Computed values

Within r2SCAN with HSE06 band edges, the crystalline AlRe–HfO2 interface, with 2 interfacial O atoms per nm² (remark: a learned potential made the glass; doubtful) is found to have a φBp of 3.959 eV.
Sc2PdSn2 [C2/m] was studied in DFT (r2SCAN), where its single-crystal elastic constant C44 equals 34.9 GPa, its single-crystal elastic constant C55 equals 43.0 GPa, its single-crystal elastic constant C66 equals 33.4 GPa, its single-crystal elastic constant C15 equals 1.4 GPa, its single-crystal elastic constant C25 equals 10.2 GPa and its single-crystal elastic constant C35 equals 5.2 GPa.
GeSiS2Se2 [C2] was studied in SCAN+rVV10, where its CBM effective mass equals 0.63 m_e.
Within r2SCAN+rVV10, C20H16FeN6O10 [P-1] is found to have an energy above the ground-state hull of 173 meV/atom, a cohesive energy (E_coh) of 5.23 eV atom⁻¹ and a density of 1.88 g/cc.
When GeSe (orthorhombic, Pnma) at ambient pressure is measured, the density is 5.52 g/cm³. Within r2SCAN+rVV10, germanium(II) selenide [P63/mmc] (P = 2 GPa) is found to have a density of 5.811 g/cc, a mean nearest-neighbour (NN) spacing of 2.795 Å and a d_min(Ge–any atom) of 2.795 Å.
Within r2SCAN with HSE06 band edges, S on Zn's site in 6H-ZnS [P63mc] (site 2a at 0 0 0) is found to have a zero-phonon line energy E_ZPL for capture of a hole by the defect with charge -1 of 1.96 eV, a lattice relaxation energy for hole capture by the -1 charge state of 1.00 eV, a mean energy of the phonons coupled to hole capture by a centre of charge -1 of 20 meV, a Huang–Rhys factor (lower bound) for hole capture in the -1 charge state of 50.3, a classical activation energy for non-radiative capture of a hole by the defect with charge -1 of 0.23 eV and a luminescence peak if a centre of charge -1 captures a hole radiatively of 0.96 eV.
Within r2SCAN with spin–orbit coupling, hole transport in antiperovskite Y3AlC (remark: The undoped crystal's own electrons and holes change the coefficient by 10 μV/K or more up to 10²⁰ per cm³ at 300 K, up to 10²¹ at 600 K and up to 10²¹ at 900 K, and the second set's often at heavier doping and lower temperature too. Those values, of which some even have their sign reversed, hang on the overlap, and on giving electrons and holes the same relaxation time. r2SCAN can close a real gap. HSE06 gives these bands no gap) is found to have a largest ratio of power factor to scattering time at room temperature of 7.7 ×10¹⁰ W/(m K² s), a largest ratio of power factor to scattering time at 600 K of 22 ×10¹⁰ W/(m K² s) and a largest ratio of power factor to scattering time at 900 K of 24 ×10¹⁰ W/(m K² s).
Within DFT (r2SCAN), MgPdCm2O6 [P21/c] is found to have a CBM effective mass of 2.90 m_e.
Within DFT (r2SCAN), Sr2Pd3Sb2 [C2/m] is found to have an average Bader volume per Sr atom of 19.6 Å3, an average Bader volume per Pd atom of 24.1 Å3 and an average Bader volume per Sb atom of 28.6 Å3.
Pd5AuH4 [C2/m] was studied in DFT (r2SCAN), where its cell volume per atom equals 11 A^3/atom.
Within DFT (r2SCAN), MnPt5 [P-62m] is found to have an intraband plasma frequency of 3.89 eV, a root-mean-square Fermi velocity of 2.51 ×10⁵ m/s, a ρ0 × λ of 10.2 ×10⁻¹⁶ Ω m², a minimum unscreened plasma frequency of 3.35 eV, a max. plasma freq. of 4.13 eV and a ρ × λ (best axis) of 10.0 ×10⁻¹⁶ Ω m².
Within DFT (r2SCAN), Fe3Sb [Fm-3m] is found to have a N(EF) of 0.71 per eV per atom.
Ti4Mo3Ni [Pmmm] was studied in DFT (r2SCAN), where its intraband plasma frequency equals 5.24 eV, its root-mean-square Fermi velocity equals 3.80 ×10⁵ m/s, its ρ0 × λ equals 7.48 ×10⁻¹⁶ Ω m², its minimum unscreened plasma frequency equals 3.96 eV, its max. plasma freq. equals 6.52 eV and its ρ × λ (best axis) equals 5.04 ×10⁻¹⁶ Ω m².
Within DFT (r2SCAN), YTiNbO6 [P21/c] is found to have a cell volume per atom of 12 A^3/atom.
Within DFT (PBEsol), copper aluminium ditelluride [R-3m] is found to have a bulk modulus B of 74 GPa.
Within r2SCAN with HSE06 band edges, a fluorine-for-oxygen substitution in silver(I) sulfite [P21/c] (4e (0.35, 0.22, 0.78)) is found to have an E_ZPL (electron capture, initial charge +1) of 1.89 eV and a classical energy barrier to non-radiative electron capture by the defect in charge state +1 of 0.02 eV.
Within r2SCAN+rVV10, C2H8I3NSn [Pna21] is found to have a band-gap shift per unit pressure of -95.8 meV/GPa, a calculated ∂Eg/∂(ln V) of 1.10 eV, a calculated dE_g^dir/d ln V of 1.08 eV and a hydrostatic bulk modulus of 11.5 GPa.
Within DFT (r2SCAN), KAuH2 [R-3m] is found to have a mh* (harmonic average over directions) of 0.835 m_e.
Within DFT (r2SCAN), YBiGeO5 [Pbca] is found to have an energy above the ground-state hull of 0.0 meV/atom, a cohesive energy (E_coh) of 5.46 eV atom⁻¹, a density of 6.62 g/cc and a SOC-corrected formation energy of -2.340 eV atom⁻¹.
Ba3Ca4O7 [Immm] was studied in DFT (r2SCAN), where its mh* (harmonic average over directions) equals 0.914 m_e.
Within DFT (r2SCAN), Cs2SnAs2O6 [P-3m1] (at a temperature of 300 K) is found to have a median group velocity vg of the heat carriers in the direction of maximum thermal conductivity of 1.8 km s⁻¹ and a median lifetime of heat-carrying phonons along the direction of highest thermal conductivity of 3.1 ps.
Within DFT (r2SCAN), EuSn [Cmcm] is found to have a Eu 5d contribution to N(EF) in states per eV per Eu atom of 0.50, a Eu 4f contribution to N(EF) in states per eV per Eu atom of 0.61, a Sn 5s contribution to N(EF) in states per eV per Sn atom of 0.008 and a Sn 5p contribution to N(EF) in states per eV per Sn atom of 0.21.
An oxygen vacancy in β-dimagnesium silicate (4e (0, 0.25, 0.78)) was studied in r2SCAN with HSE06 band edges (remark: further charges may be stable), where its number of unpaired electrons (q = +2) equals 0.00, its number of unpaired electrons (q = +1) equals 1 and its number of unpaired electrons (q = 0) equals 0.00.
Within DFT (PBEsol), SrCaAu2P2 [P-3m1] is found to have a min. optical phonon freq. at Γ (imag. as negative) of 60.07 cm⁻¹.